DFT results

formula & symmetry & theory & result & experiment \\
\hline
VNiPt6 & P4/mmm & r²SCAN & modulus of elasticity in shear 103 GPa; modulus of elasticity in tension 270 GPa; Poisson's ratio 0.32; ρ 18.3 g/cm^3; bulk modulus 243 GPa; universal anisotropy index A^U 0.21 & - \\
MnCo3Ge2 & P-3m1 & r²SCAN & modulus of elasticity in shear 87 GPa; modulus of elasticity in tension 227 GPa & - \\
Na6BaI8 & Fm-3m & r²SCAN & modulus of elasticity in shear 8 GPa; modulus of elasticity in tension 21 GPa & - \\
MgP6N12H4 & Cmce & r²SCAN & modulus of elasticity in shear 89.3 GPa; modulus of elasticity in tension 212 GPa; Poisson's ratio 0.19; ρ 2.89 g/cm^3; bulk modulus 110 GPa; universal anisotropy index A^U 0.27 & - \\
ScMn5Ga7 & Imm2 & r²SCAN & modulus of elasticity in shear 47.7 GPa; modulus of elasticity in tension 119 GPa; Poisson's ratio 0.25; ρ 6.73 g/cm^3; bulk modulus 76.9 GPa; universal anisotropy index A^U 0.19 & - \\
HfZr4C4 & C2/m & r²SCAN & modulus of elasticity in shear 142 GPa; modulus of elasticity in tension 339 GPa & - \\
CuFe2InSe4 & I-42m & r²SCAN & modulus of elasticity in shear 20.4 GPa; modulus of elasticity in tension 55.1 GPa; Poisson's ratio 0.35; ρ 5.36 g/cm^3; bulk modulus 61.1 GPa; universal anisotropy index A^U 1.4 & - \\
Mn6GaSnC2 & P4/mmm & r²SCAN & modulus of elasticity in shear 65.0 GPa; modulus of elasticity in tension 161 GPa; Poisson's ratio 0.24; ρ 6.74 g/cm^3; bulk modulus 104 GPa; universal anisotropy index A^U 0.53 & - \\
Ba2Ag4InSn3 & P-4m2 & r²SCAN & modulus of elasticity in shear 21.0 GPa; modulus of elasticity in tension 55.6 GPa; Poisson's ratio 0.33; ρ 7.28 g/cm^3; bulk modulus 52.9 GPa; universal anisotropy index A^U 0.37 & - \\
Na4Zr3O8 & P4132 & r²SCAN & modulus of elasticity in shear 50 GPa; modulus of elasticity in tension 121 GPa & - \\
TiVSn4 & I4/mcm & r²SCAN & modulus of elasticity in shear 46.1 GPa; modulus of elasticity in tension 116 GPa; Poisson's ratio 0.26; ρ 7.27 g/cm^3; bulk modulus 79.8 GPa; universal anisotropy index A^U 0.08 & - \\
DyRhBi & P-62m & r²SCAN & modulus of elasticity in shear 43.9 GPa; modulus of elasticity in tension 116 GPa; Poisson's ratio 0.32; ρ 11.9 g/cm^3; bulk modulus 107 GPa; universal anisotropy index A^U 0.13 & - \\
NdOBr & P4/nmm & r2SCAN+rVV10 & modulus of elasticity in shear 32 GPa; modulus of elasticity in tension 79 GPa & - \\
Mn5Ga2Al & I4/mmm & r²SCAN & modulus of elasticity in shear 62 GPa & - \\
BaCu2SnSe4 & Ama2 & r2SCAN+rVV10 & modulus of elasticity in shear 22.7 GPa; modulus of elasticity in tension 58.1 GPa; Poisson's ratio 0.28; ρ 5.56 g/cm^3; bulk modulus 43.0 GPa; universal anisotropy index A^U 0.15 & density = 5.501 g/cm³ (orthorhombic, X-ray density) \\
ordered GaSb0.25As0.75 & P-43m & r2SCAN+rVV10 & modulus of elasticity in shear 43.4 GPa; modulus of elasticity in tension 108 GPa; Poisson's ratio 0.24; ρ 5.42 g/cm^3; bulk modulus 68.7 GPa; universal anisotropy index A^U 0.43 & - \\
La5SbS4 & I4/mmm & r2SCAN+rVV10 & modulus of elasticity in shear 41.1 GPa; modulus of elasticity in tension 105 GPa; Poisson's ratio 0.27; ρ 5.75 g/cm^3; bulk modulus 77.0 GPa; universal anisotropy index A^U 2.1 & - \\
Bi2FeGaO6 & Pc & r2SCAN+U & modulus of elasticity in shear 41 GPa; modulus of elasticity in tension 108 GPa & - \\
Ba2PdO2F2 & I4/mmm & r²SCAN & modulus of elasticity in shear 40 GPa; modulus of elasticity in tension 104 GPa & - \\
MgIn4 & I4/m & r²SCAN & modulus of elasticity in shear 5.6 GPa; modulus of elasticity in tension 16.1 GPa; Poisson's ratio 0.44; ρ 6.48 g/cm^3; bulk modulus 44.0 GPa; universal anisotropy index A^U 1.3 & - \\
IrPtCuGa & F-43m & r²SCAN & modulus of elasticity in shear 71.8 GPa; modulus of elasticity in tension 195 GPa; Poisson's ratio 0.36; ρ 15.9 g/cm^3; bulk modulus 236 GPa; universal anisotropy index A^U 1.7 & - \\
RhSb3S8 & R-3m & r2SCAN+rVV10 & modulus of elasticity in shear 23.0 GPa; modulus of elasticity in tension 57.8 GPa; Poisson's ratio 0.25; ρ 4.57 g/cm^3; bulk modulus 31.5 GPa; universal anisotropy index A^U 2.3 & - \\
Sc2Hf2C3 & C2/m & r²SCAN & modulus of elasticity in shear 119 GPa; modulus of elasticity in tension 285 GPa; Poisson's ratio 0.19; ρ 7.86 g/cm^3; bulk modulus 153 GPa; universal anisotropy index A^U 0.07 & - \\
Sc2Si3 & Cmcm & r²SCAN & modulus of elasticity in shear 49 GPa; modulus of elasticity in tension 126 GPa & - \\